Calculated properties

CuLiTe3U (#11)
functional: r2SCAN+rVV10
energy above hull: 25 meV/atom
cohesive energy: 4.02 eV/atom
states at Fermi level: 0.23 per eV per atom
unenhanced Sommerfeld coefficient: 3.30 mJ/(mol K²)
density: 7.34 g/cm³
formation energy with spin-orbit coupling: -0.803 eV/atom

Sr5ZnGa4 (P4/mmm)
functional: DFT-r2SCAN
energy above hull: 102 meV/atom
cohesive energy: 2.53 eV/atom
states at Fermi level: 0.55 per eV per atom
unenhanced Sommerfeld coefficient: 13.0 mJ/(mol K²)
density: 4.44 g/cm³